First-principles data

We ran DFT (r2SCAN) on YScAl₂N₄ (P4mm, no. 99) and found that its cell volume V (Z = 1) is 88.49 Å³ and its volume per atom is 11.06 Å³.
We ran DFT-PBE on MgCuPCl (P4/mmm) and found that its unit cell volume is 71.01 Å³, its number of formula units Z is 1 and its volume per atom is 17.75 Å³.
We ran DFT (LDA) on WGeO₄ (P4/mmm, no. 123) and found that its unit cell volume is 57.09 Å³ and its number of atoms in the cell is 6.
When Cd3Al2Se6 (R3) is calculated with DFT-PBEsol, the volume of the unit cell (hexagonal axes, Z = 3) is 889.2 Å³.
We ran TM on InAl₂BP₄ (P3m1, no. 156) and found that its unit-cell volume (8 atoms) is 153.7 Å³.
We ran r²SCAN+rVV10 on Ac5Mg2AlSi2N10 (P21/m) and found that its conventional cell volume (Z = 2) is 588.0 Å³ and its volume per atom is 14.70 Å³.
When Al₄CON₂ (I4̄2m, no. 121) is calculated with DFT (r2SCAN), the unit cell volume is 172.8 Å³, the number of atoms in the cell is 16 and the volume per atom is 10.80 Å³.
When TaTi2N3 (P-6m2) is calculated with DFT (r2SCAN) (remark: doubtful), the cell volume V (6 atoms) is 61.23 Å³.
We ran rev-vdW-DF2 on TiTe₂ (Pa3̄, no. 205) and found that its conventional cell volume (12 atoms) is 316.1 Å³ and its volume per atom is 26.34 Å³.
When Ca₂PdPtIn (C2, no. 5) is calculated with DFT (r2SCAN), the cell volume is 455.1 Å³ and the number of atoms in the cell is 20.
When sudburyite (PdSb) is calculated with MACE-MPA-0 (machine-learned potential), the unit cell volume is 84.58 Å³, the number of atoms in the cell is 4 and the volume per atom is 21.15 Å³.
When Pt₃TiTeSe₇ (Cm, no. 8) is calculated with r²SCAN+D3(BJ), the volume of the unit cell is 542.1 Å³ and the number of atoms in the cell is 24.
We ran DFT (r2SCAN) on HgCd₂ZnS₄ (Pmn2₁, no. 31) and found that its volume of the conventional unit cell is 382.9 Å³ and its number of atoms in the cell is 16.
We ran DFT-PBEsol on WSnO4 (Pnna) and found that its volume of the unit cell (24 atoms) is 327.0 Å³ and its volume per atom is 13.62 Å³.
When Li2CdSi (Fm-3m) is calculated with DFT-PBEsol, the unit cell volume is 245.0 Å³, the number of formula units Z is 4 and the volume per atom is 15.31 Å³.
When Cu4AlGa3O8 (P-3m1) is calculated with MACE-MPA-0 (machine-learned potential), the conventional cell volume is 178.5 Å³, the number of atoms in the cell is 16 and the volume per atom is 11.16 Å³.
We ran PET-OMat-S (machine-learned potential) on MgCdHgS₃ (C222, no. 21) and found that its unit-cell volume is 608.0 Å³ and its number of atoms in the cell is 24.
We ran DFT-PBEsol on ZrAu6Al (P4/mmm) and found that its volume of the unit cell (Z = 1) is 138.7 Å³.
We ran r²SCAN+rVV10 on SnGe₂S₃ (Pmn2₁, no. 31) and found that its volume of the unit cell is 533.3 Å³ and its number of atoms in the cell is 24.
We ran DFT (r2SCAN) on Er₃Ni₃AlSi₂ (Amm2, no. 38) and found that its cell volume is 304.7 Å³ and its number of formula units Z is 2.
When AgCuNiSn (Pmmm) is calculated with rVV10, the unit cell volume (Z = 1) is 63.17 Å³ and the volume per atom is 15.79 Å³.
We ran mBEEF on Fe₂TaGe (Fm3̄m, no. 225) and found that its volume of the unit cell (16 atoms) is 200.0 Å³ and its volume per atom is 12.50 Å³.
When FeO (P-1) is calculated with r²SCAN+U, the unit cell volume is 61.62 Å³ and the number of formula units Z is 3.
We ran MACE-MPA-0 (machine-learned potential) on HfZr₂TiN₄ (P6̄m2, no. 187) and found that its unit cell volume (8 atoms) is 91.32 Å³ and its volume per atom is 11.41 Å³.
When Ca2RuO4 (Cmce) is calculated with DFT (r2SCAN), the volume of the conventional unit cell (Z = 4) is 350.0 Å³ and the volume per atom is 12.50 Å³.
We ran vdW-DF3-opt1 on LaPtI (P-3m1) and found that its conventional cell volume is 191.7 Å³ and its number of formula units Z is 2.
We ran rVV10 on TaMoS₂Te₂ (P3m1, no. 156) and found that its conventional cell volume is 138.7 Å³, its number of atoms in the cell is 6 and its volume per atom is 23.11 Å³.
We ran DFT (r2SCAN) on La₃ScN₄ (Cmmm, no. 65) and found that its volume of the conventional unit cell is 269.4 Å³ and its number of atoms in the cell is 16.
When Ca₂LaYGa₄Si₂Ge₂ (C2/m, no. 12) is calculated with MACE-MPA-0 (machine-learned potential), the volume of the unit cell (24 atoms) is 536.2 Å³.
When Zr₂PtNiSi₄ (Pm, no. 6) is calculated with DFT-PBE, the unit cell volume (8 atoms) is 122.1 Å³ and the volume per atom is 15.27 Å³.
When MgRuSbO₆ (P4₂nm, no. 102) is calculated with DFT (r2SCAN), the conventional cell volume (18 atoms) is 197.6 Å³.
When Sr₂Cu(AsO₄)₂ (C2/m, no. 12) is calculated with r²SCAN+U, the unit cell volume is 400.1 Å³ and the number of atoms in the cell is 26.